Simulation summary

r2SCAN gives Si17Ti9W61Zr13 metallic glass (remark: a learned potential made the glass) a vibrational entropy at 300 K of 4.07 k_B per atom and a zero-point energy of 33.1 meV/atom.
r2SCAN gives Zr0.8Ti0.2 metallic glass (remark: a learned potential made the glass) a vibrational entropy at 300 K of 4.65 k_B per atom and a zero-point energy of 25.4 meV/atom.
r2SCAN+rVV10 predicts that amorphous Si64B30Ge6 oxide (remark: a learned potential made the glass; the cells have voids) has a vibrational entropy at 300 K of 1.71 k_B per atom and a zero-point energy of 110 meV/atom.
r2SCAN+rVV10 gives amorphous As18Sb11Sn8Se63 (remark: a learned potential made the glass) a vibrational entropy at 300 K of 5.18 k_B per atom and a zero-point energy of 24.2 meV/atom.
r2SCAN+rVV10 predicts that amorphous Ge22Sb20Te33Se25 (remark: a learned potential made the glass) has a vibrational entropy at 300 K of 5.53 k_B per atom and a zero-point energy of 21.0 meV/atom.
r2SCAN+rVV10 predicts that a-Si0.5Ba0.25P0.25O1.875 (remark: a learned potential made the glass) has a vibrational entropy at 300 K of 2.18 k_B per atom and a zero-point energy of 93.8 meV/atom.
r2SCAN+rVV10 predicts that a-Ge26S25Te49 (remark: a learned potential made the glass) has a vibrational entropy at 300 K of 5.02 k_B per atom and a zero-point energy of 27.8 meV/atom.
r2SCAN+rVV10 gives a-Zr0.58Ta0.3Nb0.12O2.21 (remark: a learned potential made the glass) a vibrational entropy at 300 K of 2.31 k_B per atom and a zero-point energy of 70.1 meV/atom.